Calculated properties

Crystal  Space group  Theory  Remark  Result
MnP-type NiSi  Pnma  MACE-MPA-0 (machine-learned potential)  -  volume of the unit cell 96.62 Å³; number of formula units Z 4; volume per atom 12.08 Å³
AsGaInP  P3m1  DFT-LDA  -  unit cell volume 94.17 Å³; number of formula units Z 1
Al$_{2}$NY$_{6}$  Fm$\bar{3}$m  r2SCAN+rVV10  -  unit cell volume 876.6 Å³; number of formula units Z 4
Fe$_{2}$Ni$_{7}$  P$\bar{3}$1m  r²SCAN  -  unit cell volume (9 atoms) 97.38 Å³; volume per atom 10.82 Å³
CuGeTi  P4/nmm  r²SCAN  -  unit cell volume 86.71 Å³; number of formula units Z 2
NbRh$_{2}$  P6$_{3}$/mmc  r²SCAN  -  unit-cell volume (6 atoms) 90.77 Å³
GePdTi  P$\bar{6}$2m  r2SCAN+SOC  -  volume of the conventional unit cell (Z = 3) 139.9 Å³; volume per atom 15.54 Å³
PbGe7  P-4m2  MACE-MPA-0 (machine-learned potential)  -  unit cell volume 203.1 Å³; number of formula units Z 1
MoW  Amm2  GGA-PBEsol  -  unit cell volume 186.1 Å³; number of formula units Z 6
C$_{2}$F$_{3}$LiN$_{4}$Pr$_{2}$  C2/c  r²SCAN  -  unit cell volume 591.4 Å³; number of atoms in the cell 48; volume per atom 12.32 Å³
Ge$_{6}$Pb$_{2}$Si$_{3}$Sn  P31m  GGA-PBEsol  -  cell volume V 306.9 Å³; number of formula units Z 1
GeHfO$_{8}$SiW  P$\bar{1}$  PET-MAD-S 1.6 (machine-learned potential)  -  cell volume 121.5 Å³; number of formula units Z 1; volume per atom 10.12 Å³
ilmenite-type nickel titanium oxide  -  rigid-ion Morse (force field)  not the ground state  unit cell volume (hexagonal axes) 311.8 Å³; number of formula units Z 6
NpB2  P6/mmm  GGA-PBE  -  unit-cell volume (3 atoms) 32.73 Å³; volume per atom 10.91 Å³
GaLiS$_{4}$Ti  I$\bar{4}$  r²SCAN  -  conventional cell volume (Z = 2) 317.5 Å³; volume per atom 22.68 Å³
In$_{2}$NiPd  P3m1  GGA-PBEsol  -  unit cell volume (Z = 1) 71.32 Å³; volume per atom 17.83 Å³
InLi$_{2}$Pd  F$\bar{4}$3m  MACE-MPA-0 (machine-learned potential)  -  volume of the conventional unit cell 265.3 Å³; number of atoms in the cell 16
CoNiSb$_{6}$  C2/m  r2SCAN+rVV10  -  unit cell volume (32 atoms) 749.4 Å³; volume per atom 23.42 Å³
dicalcium stannate  Pbam  r2SCAN+rVV10  -  conventional cell volume 180.5 Å³; number of formula units Z 2
CCa$_{3}$Te  Pm$\bar{3}$m  r²SCAN  -  conventional cell volume (Z = 1) 125.8 Å³
Ca$_{3}$P$_{3}$S$_{2}$TeY$_{3}$  Cm  HSE  -  volume of the unit cell 591.3 Å³; number of formula units Z 2
CdSn$_{4}$Te$_{5}$  I4/mmm  PET-OMat-S (machine-learned potential)  -  unit cell volume (Z = 2) 641.4 Å³
Ir$_{4}$P$_{3}$Rb  P4/mmm  r²SCAN  -  cell volume V (8 atoms) 147.6 Å³
Zn2Hg2SSeTe2  #35  Stillinger-Weber (force field)  -  cell volume V 435.0 Å³; number of formula units Z 2; volume per atom 27.19 Å³